Computed values

a-SiO2/largely crystalline HfO2 stack with a dipole layer of MoO_x, 10.9×10¹⁴ cations cm⁻² | r2SCAN with HSE06's opening (remark: a learned potential made the glass; this method failed its lab check) | theoretical band gap of the slab 2.788 eV